IrMoRhRu [Pmmm, orthorhombic]; r2SCAN; magnitude of e²qQ/h at the Ru site: 24.5 MHz; highest pure quadrupole resonance frequency of ruthenium: 6.85 MHz; electric field gradient V_zz at Rh: -1.09 ×10²¹ V/m²
PtRh₅V₂ [Amm2, orthorhombic]; r2SCAN; ratio of absorption cross-section to particle volume for a small sphere suspended in water at wavelengths of 400 to 700 nm: 5.5 μm²/μm³; ratio of absorption cross-section to particle volume for a small sphere suspended in water at wavelengths of 700 to 1350 nm: 2.0 μm²/μm³
AsNa₃Se₄ [I-43m, cubic]; r²SCAN+rVV10; average electron effective mass: 0.49 mₑ
AgIrMoW [Pmm2, orthorhombic], (010) face, 15.7 Å film; HSE06; DOS within ~0.2 eV of E_F: 0.617 states/eV per atom
AlBa₂O₆Ru [Fm-3m, cubic]; PBEsol (remark: not the ground state); DOS within ~0.2 eV of E_F: 0.249 states/eV per atom; degree of spin polarisation around E_F: 41.67 %; max. atomic spin moment m_s: 1.460 μ_B
Ag₂BaSe₂SiTe₂ [C2, monoclinic], positive charge carriers (holes); r²SCAN+SOC (remark: The undoped crystal's own electrons and holes change the coefficient by 10 μV/K or more up to 10¹⁸ per cm³ at 600 K and up to 10¹⁹ at 900 K, and the second set's often at heavier doping and lower temperature too. Those values hang on the gap, and on giving electrons and holes the same relaxation time. r2SCAN usually makes a gap too narrow. HSE06 gives these bands a gap of 0.93 eV); S at carrier concentration 1e+18 cm⁻³ and T = 300 K: 371 μV/K; S at carrier concentration 1e+19 cm⁻³ and T = 300 K: 184 μV/K; S at carrier concentration 1e+20 cm⁻³ and T = 300 K: 55 μV/K
Bi2VO5 [Ama2]; r²SCAN+U; 6s-projected electron count per Bi site in the occupied bands: 1.8; centroid of the occupied Bi 6s PDOS (E_VBM = 0): -9.50 eV; 6p-projected electron count per Bi site in the occupied bands: 1.3; centroid of the occupied Bi 6p PDOS (E_VBM = 0): -5.04 eV; 3d-projected electron count per V site in the occupied bands: 3.0; centroid of the occupied V 3d PDOS (E_VBM = 0): -3.94 eV
orthorhombic Bi₂O₅Si [Cmc2₁, orthorhombic], F_{O} center, site 8b at 0.25 0.49 0.22, in the growth that favours it most; r²SCAN with HSE06 band edges; defect formation energy ΔH_D,q (q = +1, E_F = E_V): -1.97 eV; defect formation energy ΔH_D,q (q = 0, E_F = E_V): 1.62 eV; defect formation energy ΔH_D,q (q = -1, E_F = E_V): 5.32 eV
O₈RaRe₂ [P-3m1, trigonal]; r²SCAN+rVV10; E_above_hull: 0.0 meV atom⁻¹; E_coh: 5.82 eV per atom; ρ: 6.03 g/cc; E_form (SOC): -2.128 eV per atom
CdC₂O₄·3H₂O [P-1, triclinic], positive charge carriers (holes); r²SCAN+SOC (remark: The holes are so heavy that they may hop rather than move in bands, which the calculation assumes); S at carrier concentration 1e+18 cm⁻³ and T = 600 K: 804 μV/K; S at carrier concentration 1e+19 cm⁻³ and T = 600 K: 605 μV/K; S at carrier concentration 1e+20 cm⁻³ and T = 600 K: 407 μV/K; S at carrier concentration 1e+21 cm⁻³ and T = 600 K: 206 μV/K
Cl₆FeHf [C2/c, monoclinic]; r²SCAN+U+rVV10; paramagnetic Curie temperature θ_p: -2.3 K
NiSb (0001)/W₂C (101) stack; r²SCAN+rVV10; shortest interfacial contact distance: 1.90 Å
Ba6MgZn2 [Immm]; r2SCAN; μ_0M_s: 0.015 T; spin polarization at E_F: -7 %
C15H18N2O2S [P-1], O vacancy, site 2i at 0.37 0.4 0.71; HSE06; donor level (+/0) above E_v: 0.29 eV; donor level (+/0) below E_c: 3.66 eV
Ga₂Ge₂O₇ [P2₁/c, monoclinic]; r2SCAN; E_above_hull: 56 meV atom⁻¹; E_coh: 4.91 eV per atom; ρ: 5.02 g/cc
Bi₅In₂O₁₂ [C2/m, monoclinic]; r2SCAN; Bi 6s partial density of states at the Fermi level per eV per Bi atom: 0.16; Bi 6p partial density of states at the Fermi level per eV per Bi atom: 0.028; In 5s partial density of states at the Fermi level per eV per In atom: 0.00; In 5p partial density of states at the Fermi level per eV per In atom: 0.005; O 2p partial density of states at the Fermi level per eV per O atom: 0.26
HfSc₅Zr₂ [Pbam, orthorhombic]; r2SCAN; magnitude of e²qQ/h at the Zr site: 8.41 MHz; highest pure quadrupole resonance frequency of zirconium: 2.51 MHz
Co₃InSn₅ [P6/mmm, hexagonal]; r2SCAN; unscreened plasma energy of the conduction electrons: 4.01 eV; ħω of the lowest plasmon: 14.51 eV; −ε_1/ε_2 at 633 nm: 0.30; solar-weighted absorptance of an optically thick sample: 34 %; luminous transmittance T_lum for a 10 nm thin film: 16 %; average interband dielectric loss factor ε″ over the 800–2500 nm band: 51
NiRhTe₆ [R-3, rhombohedral]; r2SCAN; first-neighbor distance r(Ni–Te): 2.60 Å; first-neighbor distance r(Rh–Te): 2.65 Å
AlSi3C3N [R3m]; HSE06; calculated direct band gap: 4.14 eV
Sb2S3 [P-1], Pb substituting for Sb (site 3 of 4), 1 in 16; LDA (remark: doubtful: it includes the strain energy of another functional's geometry); ΔE_sub: -0.20 eV
SmPt3Ge [P4/nmm]; r2SCAN; volume: 18.6 Å³/atom
β-PtO2 [Pnnm], -1.5% uniaxial strain along [001]; PBEsol; lowest zone-center optical phonon frequency (negative if imaginary): 178.9 cm⁻¹
NpPb₂Rb₃Se₆ [C2/m, monoclinic]; r²SCAN+rVV10; first-neighbor distance r(Np–Se): 2.82 Å; first-neighbor distance r(Pb–Se): 3.03 Å; first-neighbor distance r(Rb–Se): 3.38 Å